We ran r²SCAN on AgBa2Ga2 in C2/m and found that its elastic constant C46 is -1.2 GPa.
When ZnSeO3 (zinc selenite) in Pnma is calculated with r²SCAN, the elastic constant C44 is 54.7 GPa, the elastic constant C55 is 46.9 GPa and the elastic constant C66 is 45.5 GPa.
We ran r²SCAN on Be3F9KZn in P-6c2 and found that its elastic constant C11 is 83.9 GPa, its elastic constant C12 is 33.2 GPa, its elastic constant C13 is 39.0 GPa, its elastic constant C33 is 86.6 GPa and its elastic constant C44 is 23.2 GPa.
We ran r²SCAN on Ac2ClH2P in P-3m1 and found that its elastic constant C11 is 132 GPa, its elastic constant C12 is 35.1 GPa, its elastic constant C13 is 32.0 GPa, its elastic constant C33 is 66.1 GPa, its elastic constant C44 is 39.4 GPa and its elastic constant C14 is -8.9 GPa.
We ran r²SCAN on Ca6Al3Si8N18 in P1 and found that its elastic constant C11 is 276 GPa, its elastic constant C12 is 131 GPa, its elastic constant C13 is 96.2 GPa, its elastic constant C22 is 269 GPa, its elastic constant C23 is 88.7 GPa and its elastic constant C33 is 301 GPa.
We ran r²SCAN on Pt3Y2 in C2/m and found that its elastic constant C46 is -2.5 GPa.
We ran r²SCAN on Ba2Ga2Mg3 in C2/m and found that its elastic constant C44 is 15.7 GPa, its elastic constant C55 is 23.2 GPa, its elastic constant C66 is 11.1 GPa, its elastic constant C15 is -12.4 GPa, its elastic constant C25 is 8.5 GPa and its elastic constant C35 is -3.3 GPa.
When C8H18N3OP in P-1 is calculated with r2SCAN+rVV10, the elastic constant C45 is -0.2 GPa, the elastic constant C46 is -1.0 GPa and the elastic constant C56 is -0.6 GPa.